DFT results

TlBF4 in F-43m by r2SCAN meta-GGA -> total spin moment 0.00 μB per formula unit